Simulation summary

Compound; Space group; System; Method; Result; experiment
TaBr4F6; P2_1/c, no. 14; -; r2SCAN+rVV10; "magnitude of the Br spin magnetic moment with spin-orbit coupling 0.15 μ_B; net spin moment μ_S from a spin-orbit calculation 0.97 μB per formula unit"; -
Ba2Au; Amm2, no. 38; -; GGA-PBEsol; minimum optical phonon frequency ω_min at the Γ point (imaginary modes negative) 48.08 cm-1; -
CaCoF6; R-3, no. 148; at 300 K; r2SCAN+U; "cubic force at classical thermal amplitudes (% of harmonic) 17; % of heat-carrying phonon scattering from 4ph processes 31; percentage of lattice thermal conductivity from wave-like tunnelling 21"; -
Co3Pt; Pm-3m, no. 221; -; r²SCAN; "site magnetic moment (max.) 2.12 μ_B; net magnetization 1.52 T; Fermi-level spin polarization magnitude 67 %; min(E_non-FM) − E_FM 165 meV per magnetic atom"; Co3Pt (hexagonal, P63/mmc): saturation magnetisation 1.4 T